DFT results

Crystal; Symmetry; System; Method; Remark; Result
MgHg2Zn2S5; R3m; neutral O interstitial, 30-atom cell; WC; -; "computed widest gap near the Fermi level 0.831 eV; computed gap between filled and empty levels 0.831 eV"
wurtzite zinc oxide; P63mc; Zn-site Pd, growth conditions most conducive to defect formation; r2SCAN with HSE06 band edges; -; "formation energy with Fermi level at valence band top (charge +1) 0.78 eV; formation energy with Fermi level at valence band top (charge 0) 2.22 eV; formation energy with Fermi level at valence band top (charge -1) 4.68 eV; formation energy with Fermi level at valence band top (charge -2) 7.92 eV"
Ca7MnO16V8; C2; (100) facet; r2SCAN; may be polar; surface energy 1.0 J/m2
AsBrZn2; P-4m2; -; PBEsol; doubtful; hole mass (harmonic mean over directions) 0.396 m_e
SrAu10Ga2; Fmmm; -; r2SCAN; -; "interband ε2 (0.5 eV) 94; interband ε2 (0.75 eV) 74; interband ε2 (1 eV) 57; interband ε2 (1.25 eV) 41; interband ε2 (1.5 eV) 29; interband ε2 (2 eV) 16"
LaSc2Zn3; P4/mmm; -; r2SCAN; -; "interband ε2 (3 eV) 10; interband ε2 (5 eV) 6.7"
NbRh4Ti5; P4/mmm; -; r2SCAN; -; "wavelength (dip in reflectance) 480 nm; reflectance (dip in reflectance) 45 %"
BaFe2Ge2; I4/mmm; double counting: fixed, bands: r2scan, kelvin: 600; r2SCAN+DMFT at 600 K with a fixed double counting, paramagnetic; -; "paramagnet's gap by DMFT 0.0 eV; paramagnet's largest lasting local moment along one axis by DMFT 1.19 μB; largest instantaneous local moment along one axis by DMFT 2.09 μB"
sodium peroxide; C2/m; -; G0W0+BSE; -; "binding energy of the lowest direct exciton 3.228 eV; energy of the lowest bright exciton 4.508 eV"
AuPd3Sn6; R-3m; (11-20) facet, 4.4 Å thick film; PBEsol; -; work function 4.4 eV
Ta0.25Ti0.75B2; P6/mmm; random alloy; r2SCAN; -; volume 9 Å³/atom
ordered Hf0.75Ti0.25S2; -; two-dimensional crystal; HSE06; -; electron affinity 5.3 eV
hexagonal gallium(II) sulfide; -; holes; r2SCAN + spin-orbit coupling; -; highest power factor over relaxation time (300 K) 7.8 ×10¹⁰ W/(m K² s)
NbP(101) on GaSb(110); -; -; r2SCAN+rVV10 with HSE06 band edges; this method failed a lab check: a barrier's change between two metals on one substrate; "electron barrier 0.221 eV; hole barrier 0.394 eV"
C8H6CaO5; P21/c; -; r2SCAN; -; r2SCAN gap without the coupling 3.95 eV
Sr3Ca5Mn8O24; Pmc21; (010) surface; r2SCAN+U; -; surface ionization energy 6.4 eV
AlAsSeZn; Pmn21; partner: Ag(001); r2SCAN+rVV10; -; "work of adhesion to Ag(001) by r2SCAN+rVV10 0.75 J/m²; wetting ratio with Ag(001) by r2SCAN+rVV10 0.29; energy of the interface with Ag(001) by r2SCAN+rVV10 1.03 J/m²"
Bi2Se6Sr3; R-3m; -; r2SCAN+rVV10; -; "highest phonon frequency 214 cm-1; highest longitudinal phonon frequency at gamma 214 cm-1; mean phonon frequency 112 cm-1; Debye temperature of the mean phonon frequency 216 K; widest phonon gap 0 cm-1; zero point energy 20.9 meV/atom"
silicon monoselenide; Cmc21; mobile electrons; HSE06 + spin-orbit coupling; -; highest power factor over relaxation time (with a coefficient of at least 100 microvolt per K, 900 K) 31 ×10¹⁰ W/(m K² s)
AgPd2Sn2; P-3m1; -; r2SCAN; -; "shear modulus 31.6 GPa; Young's modulus 86.2 GPa; Poisson ratio 0.37; density 9.42 g/cm³; hydrostatic bulk modulus 106 GPa; universal anisotropy index 0.89"
BaIn2PtSn; I4mm; -; r2SCAN; -; "reflectance (450 nm) 51 %; reflectance (550 nm) 56 %; reflectance (633 nm) 57 %; reflectance (650 nm) 57 %"
Nd2O4; C2/m; at 300 kelvin; r2SCAN; -; "lattice thermal conductivity (a) 12 W/(m K); lattice thermal conductivity (b) 12 W/(m K); lattice thermal conductivity (c) 8.9 W/(m K)"
Sc4TiC4; C2/m; -; r2SCAN; -; bulk modulus 120 GPa
SbSc4Te4; C2/m; -2% uniaxial deformation along [001]; HSE06; -; computed band gap 0.0 eV
Cr4MoPt; F-43m; -; r2SCAN; -; volume 13 Å³/atom
CaPdIn4; Cmcm; (112) surface, ending in In over Pd; r2SCAN; -; surface energy 0.7 J/m2
Si4Ta3Zr2; P21/c; -; r2SCAN; -; "unscreened plasma energy of free electrons 3.32 eV; least unscreened plasma energy over polarisations 3.08 eV; lowest plasmon 19.50 eV; sunlight absorbed by an opaque piece 44 %; daylight through a 10 nm film 26 %; width of hyperbolic range 0.00 eV"
Sc2Pd4Al3; Cmce; -; r2SCAN; -; "mean Bader basin volume (Sc) 11.6 Å³; mean Bader basin volume (Pd) 25.5 Å³; mean Bader basin volume (Al) 8.0 Å³"
interface of β-Al0.25In0.25Ga1.5O3 with β-Al0.5In0.25Ga1.25O3 on β-Al0.5Ga1.5O3(−201); -; -; a dielectric-dependent hybrid + spin-orbit coupling; -; "electron barrier from the first layer into the second 0.154 eV; computed first layer's gap 5.115 eV; computed second layer's gap 5.242 eV"
GdLaO2Sb2Zn2; P4mm; -; HSE06; -; computed least direct gap 0.78 eV
Cr2PdAu6; C2/m; -; r2SCAN; -; bulk modulus 145 GPa
Ni3Sb2As2; P21/c; -; BLYP; -; density of states within about 0.4 eV of the Fermi level 0.522 states/eV per atom